Calculations on BaPdBi [P-6m2] with r²SCAN yield a net magnetic moment of 0.00 μB/atom.
With PBE, we obtain for Pt<sub>2</sub>Ru<sub>2</sub>Ta<sub>3</sub>Mg [#129] a net magnetic moment of 0.00 μB/atom.
Calculations on TiLiKO<sub>3</sub> [#63] with HSE06 yield a net magnetic moment of 0.00 μB/atom.
Calculations on OsLi<sub>3</sub>O<sub>4</sub> [#13] with r²SCAN yield a net magnetic moment of 0.00 μB/atom.
With r²SCAN, we obtain for Ni<sub>2</sub>CoMn [#139] a net magnetic moment of 1.71 μB/atom.
Calculations on Pt<sub>3</sub>Li [#187] with r²SCAN (remark: the magnetic order is undecided) yield a net magnetic moment of 0.00 μB/atom.
With r2SCAN+rVV10, we obtain for MnLi<sub>2</sub>O<sub>2</sub> [#5] a net magnetic moment of 0.00 μB/atom.
With r2SCAN+D4, we obtain for niobium oxytrifluoride (NbOF<sub>3</sub>) [#44] a net magnetic moment of 0.00 μB/atom.
With r²SCAN, we obtain for VF3 [P21/c] a net magnetic moment of 0.50 μB/atom.
With r2SCAN+U+rVV10, we obtain for CrO(OH) [Cmc21] a net magnetic moment of 0.00 μB/atom.
Calculations on MgAgAs-type NiLuSb with r²SCAN yield a net magnetic moment of 0.00 μB/atom.
With r²SCAN, we obtain for Lu2Co17 [R-3m] a net magnetic moment of 1.51 μB/atom. In the lab, Lu2Co17 (Th2Ni17 type, P63/mmc) shows a saturation moment per atom of 1.45 μB (4.2 K).
With r2SCAN+rVV10, we obtain for NaKTeS<sub>2</sub> [#36] a net magnetic moment of 0.00 μB/atom.
Calculations on Cd<sub>4</sub>Pd<sub>2</sub>Ba [#136] with r²SCAN yield a net magnetic moment of 0.00 μB/atom.
Calculations on NbBa<sub>2</sub>TlO<sub>6</sub> [#148] with HSE06 yield a net magnetic moment of 0.00 μB/atom.
With PBE, we obtain for Bi<sub>2</sub>In<sub>6</sub>Hg [#166] a net magnetic moment of 0.00 μB/atom.